With r²SCAN+rVV10, we obtain for amorphous 39SnO2-35ZnO-26MgO (mol%) (remark: a learned potential made the glass) a mass density ρm of 5.641 g cm⁻³, a Young's modulus of 122.217 GPa, an average number of nearest neighbors per cation of 5.094, an average distance between bonded atoms of 2.042 Å and a formation energy E_f of -1.967 eV/atom.
With r²SCAN+rVV10, we obtain for C10N2SeF6 in #4 a G of 7 GPa and a Young's modulus of 19 GPa.
Calculations on PtSbS in #198 with r2SCAN yield a bulk modulus of 109 GPa.
With PBEsol, we obtain for Lu2MgO4 in #64 (remark: doubtful) a directional harmonic mean hole mass ⟨1/mh*⟩⁻¹ of 2.162 m0.
With HSE06, we obtain for NpCaNa2Se4 in #10 a theoretical smallest direct gap of 2.28 eV.
Calculations on AuRb2Br in #63 with r²SCAN with spin–orbit coupling yield a valence-band spin-splitting energy of 0.00 meV, a valence-band spin-splitting strength αv of 0.00 eV Å, a conduction-band spin splitting Δc of 0.00 meV and a conduction-band spin-splitting coefficient α of 0.00 eV Å.
Calculations on Ag8SiS6 in #33 with r²SCAN shifted to the HSE06 gap yield a theoretical absorption onset energy minus bandgap of 0.16 eV, a photon energy at which the direct absorption coefficient reaches 10 μm⁻¹ of 2.87 eV, a direct-transition absorption coefficient α(589 nm) of 3.9 per μm and an ideal solar cell efficiency for a 0.5 μm thick absorber with direct absorption only of 24.2 %.
With r2SCAN, we obtain for Rb2MgI4 in I4/mmm an enthalpy of formation of -1.62 eV/atom.
Calculations on BaBe2As2O8 in #164 with r2SCAN yield an electron occupation of the 2p subshell per oxygen atom of 5.0 and a normalized first moment of the occupied O 2p projected density of states about the VBM of -2.32 eV.
With G0W0 from PBEsol, we obtain for Al4Ta2C5 in #166 (start: PBEsol) a τe at 2 eV (G₀W₀, PBEsol starting point) of 7.1 fs, an electron inelastic mean free path at 2 eV (G0W0 on top of PBEsol) of 3.2 nm, a hole lifetime at 2 eV (G0W0 on PBEsol) of 8.1 fs, a hole inelastic mean free path at 2 eV (G0W0 on top of PBEsol) of 2.9 nm and an electron inelastic mean free path at 5 eV (G0W0 on top of PBEsol) of 1.6 nm.
With HSE06, we obtain for C11H11NO6 in #2 a theoretical band gap Eg of 4.13 eV.
Calculations on Al3CuNi in #156 with LDA yield a DOS within ~0.4 eV of EF of 0.203 states/eV per atom.
Calculations on Ga2AlMo3Sb3 in #42 with MACE-MPA-0 (machine-learned potential) yield an enthalpy of formation of 0.00 eV/atom.
Calculations on the (111) surface of VPt3 in Pm-3m (ending in VPt3 over VPt3) with r2SCAN yield a surface energy γ of 1.93 J m⁻².
Experiment gives TlSbS2 (P-1) a band gap of 1.54 eV (300 K, indirect, electroabsorption). With HSE06, we obtain for triclinic thallium antimony sulfide a theoretical band gap Eg of 2.19 eV.
With r2SCAN, we obtain for ZrPbO4 in #13 an enthalpy of formation of -2.32 eV/atom.
Calculations on NbI3 in C2/m with r²SCAN+rVV10 yield a G of 10.0 GPa, a Young's modulus of 24.2 GPa, a transverse contraction ratio of 0.21, a mass per unit volume of 5.41 g cm⁻³, a bulk modulus (K) of 13.4 GPa and a universal anisotropic index of 0.29.
With r²SCAN+rVV10 and r²SCAN, we obtain for GaPSe2S2 in #16 a main Raman peak position of 239 cm⁻¹, a percentage of the total Raman spectral area in the strongest line of 27, a scattering efficiency of the strongest Raman line of 1100 ×10⁻⁹ per cm per sr, a Raman scattering efficiency integrated over the whole spectrum of 4200 ×10⁻⁹ per cm per sr and an isotropic average of the electronic dielectric tensor of 4.76.
With r2SCAN, we obtain for ScZrCSe in P-3m1 a theoretical band gap Eg of 0.00 eV.
Calculations on K2ScUS4 in P2/m with r2SCAN yield a theoretical E_gap with SO coupling of 0.00 eV.
Calculations on NbPbF6 in #12 with HSE06 yield a theoretical band gap Eg of 2.14 eV.
Calculations on amorphous 49.5In2O3-33.9Ga2O3-16.5HfO2 (mol%) with r²SCAN+rVV10 (remark: a learned potential made the glass) yield an isochoric specific heat capacity from harmonic phonons at 100 K of 0.168 J g⁻¹ K⁻¹, an isochoric specific heat capacity from harmonic phonons at 150 K of 0.246 J g⁻¹ K⁻¹, an isochoric specific heat capacity from harmonic phonons at 200 K of 0.306 J g⁻¹ K⁻¹, an isochoric specific heat capacity from harmonic phonons at 250 K of 0.350 J g⁻¹ K⁻¹, an isochoric specific heat capacity from harmonic phonons at 300 K of 0.382 J g⁻¹ K⁻¹ and an isochoric specific heat capacity from harmonic phonons at 400 K of 0.423 J g⁻¹ K⁻¹.
With r2SCAN, we obtain for InLaTeO6 in #163 (at 300 kelvin) a frequency ω at which the normalized cumulative κL reaches 50% of 57 cm⁻¹ and a frequency ω at which the normalized cumulative κL reaches 90% of 160 cm⁻¹.
Calculations on C28H18N6O10Zn2 in #2 with r²SCAN+rVV10 yield an EFG tensor eigenvalue Vzz for Zn of -5.80 ×10²¹ V/m², a Zn-site field-gradient asymmetry parameter of 0.36, a magnitude of e²qQ/h at the Zn site of 17.1 MHz and a highest nuclear quadrupole resonance frequency of zinc of 5.01 MHz.